Crystal; Space group; Functional; Result; observed
trigonal LiZnGaF6; No. 163; r2SCAN+U; density 4.61 g/cm^3; -
hexagonal CaGa2P2; No. 194; r2SCAN; "density 3.83 g/cm^3; energy above the convex hull of competing phases -34 meV atom⁻¹; cohesive energy E_c 3.72 eV per atom"; density 3.853 g/cm³ (hexagonal, single crystal, 200 K, X-ray density)
hexagonal MoPN; No. 186; r2SCAN; "density 6.34 g/cm^3; energy above the convex hull of competing phases 9 meV atom⁻¹"; -
tetragonal Zr2InH2; No. 139; r2SCAN; "density 7.00 g/cm^3; energy above the convex hull of competing phases 35 meV atom⁻¹; cohesive energy E_c 4.20 eV per atom; electronic density of states at the Fermi level N(E_F) 0.53 per eV per atom"; -
cubic YScAg2; No. 225; PBE; "density 6.50 g/cm^3; cohesive energy E_c 3.64 eV per atom; electronic density of states at the Fermi level N(E_F) 0.74 per eV per atom"; -
cubic MnAs; No. 225; HSE06; density 5.83 g/cm^3; MnAs (phase not stated): density 6.18 g/cm³ (hexagonal)
beta-MoGe2; No. 139; r2SCAN; "density 8.88 g/cm^3; cohesive energy E_c 4.56 eV per atom; electronic density of states at the Fermi level N(E_F) 0.12 per eV per atom"; density 8.91 g/cm³ (β, MoSi2 type, X-ray)
trigonal SrCd2Sb2; No. 164; r2SCAN; "density 6.00 g/cm^3; energy above the convex hull of competing phases -66 meV atom⁻¹; cohesive energy E_c 2.46 eV per atom"; -
SrPdN; P42/mmc; r2SCAN+rVV10; "density 6.23 g/cm^3; cohesive energy E_c 4.35 eV per atom; electronic density of states at the Fermi level N(E_F) 0.393 per eV per atom"; -
monoclinic YP2O6F; No. 5; LDA; density 3.28 g/cm^3; -
monoclinic YAuCl6; No. 5; r2SCAN; "density 3.36 g/cm^3; energy above the convex hull of competing phases 62 meV atom⁻¹; cohesive energy E_c 3.38 eV per atom"; -
orthorhombic AcTe2S; No. 63; rev-vdW-DF2; "density 7.09 g/cm^3; energy above the convex hull of competing phases -36 meV atom⁻¹; electronic density of states at the Fermi level N(E_F) 0.17 per eV per atom"; -